DFT results

Compound & Space group & Functional & Volume [Å³/atom] \\
\hline
Li$_2$GeSe$_3$ & Imm2 & DFT (PBEsol) & 23.1 \\
Sr$_3$Ca$_5$Co$_4$Fe$_4$O$_{24}$ & P1 & r2SCAN+U & 11.0 \\
Ti2SiMoC4 & P3m1 & r2SCAN meta-GGA & 12.3 \\
CdAsP & Pna2$_1$ & HSE06+D3 & 24.4 \\